First-principles data

| Crystal | Symmetry | Functional | Remark | Result |
|---|---|---|---|---|
| AgCuInF6 | C2/c | r2SCAN meta-GGA | - | elastic tensor component C$_{11}$ 82.7 GPa; elastic tensor component C$_{12}$ 52.9 GPa; elastic tensor component C$_{13}$ 30.8 GPa; elastic tensor component C$_{22}$ 99.1 GPa; elastic tensor component C$_{23}$ 35.7 GPa; elastic tensor component C$_{33}$ 36.7 GPa |
| CaRh6In5 | Cmmm | r2SCAN meta-GGA | - | elastic tensor component C$_{11}$ 252 GPa; elastic tensor component C$_{12}$ 88.1 GPa; elastic tensor component C$_{13}$ 113 GPa; elastic tensor component C$_{22}$ 249 GPa; elastic tensor component C$_{23}$ 113 GPa; elastic tensor component C$_{33}$ 222 GPa |
| Sr$_{2}$IrO$_{3}$ | Immm, No. 71 | r2SCAN meta-GGA | - | elastic tensor component C$_{44}$ 62.1 GPa; elastic tensor component C$_{55}$ 51.2 GPa; elastic tensor component C$_{66}$ 44.7 GPa |
| Sr$_{2}$RhO$_{4}$ | I4$_{1}$/acd, No. 142 | r2SCAN meta-GGA | - | elastic tensor component C$_{11}$ 196 GPa; elastic tensor component C$_{12}$ 98.6 GPa; elastic tensor component C$_{13}$ 91.3 GPa; elastic tensor component C$_{33}$ 229 GPa; elastic tensor component C$_{44}$ 49.7 GPa; elastic tensor component C$_{66}$ 86.7 GPa |
| ScHfWO$_{6}$ | P4$_{2}$nm, No. 102 | r²SCAN+U | - | elastic tensor component C$_{11}$ 282 GPa; elastic tensor component C$_{12}$ 192 GPa; elastic tensor component C$_{13}$ 162 GPa; elastic tensor component C$_{33}$ 405 GPa; elastic tensor component C$_{44}$ 103 GPa; elastic tensor component C$_{66}$ 203 GPa |
| TaPd4In | C2/m | r2SCAN meta-GGA | - | elastic tensor component C$_{44}$ 77.9 GPa; elastic tensor component C$_{55}$ 55.0 GPa; elastic tensor component C$_{66}$ 58.1 GPa; elastic tensor component C$_{15}$ -13.6 GPa; elastic tensor component C$_{25}$ -20.0 GPa; elastic tensor component C$_{35}$ 22.9 GPa |
| CuAuZn$_{6}$ | P$\bar{1}$, No. 2 | r2SCAN meta-GGA | - | elastic tensor component C$_{11}$ 152 GPa; elastic tensor component C$_{12}$ 81.7 GPa; elastic tensor component C$_{13}$ 82.2 GPa; elastic tensor component C$_{22}$ 151 GPa; elastic tensor component C$_{23}$ 83.4 GPa; elastic tensor component C$_{33}$ 149 GPa |
| tunisite (NaCa$_{2}$Al$_{4}$(CO$_{3}$)$_{4}$(OH)$_{8}$Cl) | - | r²SCAN+rVV10 | - | elastic tensor component C$_{11}$ 133 GPa; elastic tensor component C$_{12}$ 57.6 GPa; elastic tensor component C$_{13}$ 52.2 GPa; elastic tensor component C$_{33}$ 117 GPa; elastic tensor component C$_{44}$ 42.0 GPa; elastic tensor component C$_{66}$ 27.6 GPa |
| Ag4ZnAl2 | R-3m | r2SCAN meta-GGA | - | elastic tensor component C$_{11}$ 148 GPa; elastic tensor component C$_{12}$ 81.4 GPa; elastic tensor component C$_{13}$ 60.8 GPa; elastic tensor component C$_{33}$ 137 GPa; elastic tensor component C$_{44}$ 16.4 GPa; elastic tensor component C$_{14}$ -16.6 GPa |
| K3AlP2 | P-1 | r²SCAN+rVV10 | - | elastic tensor component C$_{44}$ 12.3 GPa; elastic tensor component C$_{55}$ 13.4 GPa; elastic tensor component C$_{66}$ 10.1 GPa; elastic tensor component C$_{14}$ 2.2 GPa; elastic tensor component C$_{15}$ 0.3 GPa; elastic tensor component C$_{16}$ 4.7 GPa |
| ScHfC | Pmmn, No. 59 | r2SCAN meta-GGA | - | elastic tensor component C$_{11}$ 259 GPa; elastic tensor component C$_{12}$ 61.3 GPa; elastic tensor component C$_{13}$ 49.6 GPa; elastic tensor component C$_{22}$ 324 GPa; elastic tensor component C$_{23}$ 56.5 GPa; elastic tensor component C$_{33}$ 174 GPa |
| NdGeSi | Imma | r2SCAN meta-GGA | - | elastic tensor component C$_{44}$ 18.1 GPa; elastic tensor component C$_{55}$ 11.7 GPa; elastic tensor component C$_{66}$ 56.5 GPa |
| Mo$_{3}$Ni$_{3}$C | Fd$\bar{3}$m, No. 227 | r2SCAN meta-GGA | - | elastic tensor component C$_{11}$ 447 GPa; elastic tensor component C$_{12}$ 203 GPa; elastic tensor component C$_{44}$ 121 GPa |
| BaMg$_{2}$Ag | Cmcm, No. 63 | r2SCAN meta-GGA | - | elastic tensor component C$_{11}$ 49.1 GPa; elastic tensor component C$_{12}$ 20.3 GPa; elastic tensor component C$_{13}$ 26.2 GPa; elastic tensor component C$_{22}$ 32.1 GPa; elastic tensor component C$_{23}$ 13.2 GPa; elastic tensor component C$_{33}$ 52.8 GPa |
| Rb2Au3 | Immm | r2SCAN meta-GGA | - | elastic tensor component C$_{11}$ 68.6 GPa; elastic tensor component C$_{12}$ 36.0 GPa; elastic tensor component C$_{13}$ 17.0 GPa; elastic tensor component C$_{22}$ 99.0 GPa; elastic tensor component C$_{23}$ 17.6 GPa; elastic tensor component C$_{33}$ 45.9 GPa |
| Mo$_{8}$P$_{5}$ | Pm, No. 6 | r2SCAN meta-GGA | - | elastic tensor component C$_{44}$ 167 GPa; elastic tensor component C$_{55}$ 96.5 GPa; elastic tensor component C$_{66}$ 166 GPa; elastic tensor component C$_{15}$ -14.0 GPa; elastic tensor component C$_{25}$ 9.0 GPa; elastic tensor component C$_{35}$ 3.2 GPa |
| Ti2Ni2InBi | I-42d | r2SCAN meta-GGA | - | elastic tensor component C$_{11}$ 221 GPa; elastic tensor component C$_{12}$ 77.5 GPa; elastic tensor component C$_{13}$ 76.7 GPa; elastic tensor component C$_{33}$ 215 GPa; elastic tensor component C$_{44}$ 59.4 GPa; elastic tensor component C$_{66}$ 59.6 GPa |
| LaYBC$_{2}$ | I4mm, No. 107 | r2SCAN meta-GGA | elastically unstable | elastic tensor component C$_{11}$ 211 GPa; elastic tensor component C$_{12}$ 74.1 GPa; elastic tensor component C$_{13}$ 21.8 GPa; elastic tensor component C$_{33}$ 297 GPa; elastic tensor component C$_{44}$ -8.1 GPa; elastic tensor component C$_{66}$ 94.4 GPa |
| MgTeO$_{3}$ | Pnma, No. 62 | r2SCAN meta-GGA | - | elastic tensor component C$_{44}$ 56.4 GPa; elastic tensor component C$_{55}$ 22.6 GPa; elastic tensor component C$_{66}$ 47.6 GPa |
| CoNiAs | Amm2, No. 38 | r2SCAN meta-GGA | - | elastic tensor component C$_{44}$ 59.9 GPa; elastic tensor component C$_{55}$ 42.9 GPa; elastic tensor component C$_{66}$ 56.4 GPa |
| Mg$_{3}$Zn$_{7}$Ga$_{2}$ | R$\bar{3}$m, No. 166 | r2SCAN meta-GGA | - | elastic tensor component C$_{11}$ 102 GPa; elastic tensor component C$_{12}$ 57.9 GPa; elastic tensor component C$_{13}$ 49.3 GPa; elastic tensor component C$_{33}$ 116 GPa; elastic tensor component C$_{44}$ 8.8 GPa; elastic tensor component C$_{14}$ 0.8 GPa |
| SrBi$_{2}$Cu$_{2}$O$_{4}$Te$_{2}$ | I4/mmm, No. 139 | r²SCAN+rVV10 | - | elastic tensor component C$_{11}$ 105 GPa; elastic tensor component C$_{12}$ 61.1 GPa; elastic tensor component C$_{13}$ 24.1 GPa; elastic tensor component C$_{33}$ 39.5 GPa; elastic tensor component C$_{44}$ 20.9 GPa; elastic tensor component C$_{66}$ 46.1 GPa |
| Ca$_{3}$Mg$_{2}$Cu$_{4}$ | C2/m, No. 12 | r2SCAN meta-GGA | - | elastic tensor component C$_{46}$ -0.6 GPa |
| SrBiVO$_{5}$ | P$\bar{1}$, No. 2 | r2SCAN meta-GGA | - | elastic tensor component C$_{11}$ 75.5 GPa; elastic tensor component C$_{12}$ 22.9 GPa; elastic tensor component C$_{13}$ 24.7 GPa; elastic tensor component C$_{22}$ 96.4 GPa; elastic tensor component C$_{23}$ 15.3 GPa; elastic tensor component C$_{33}$ 98.9 GPa |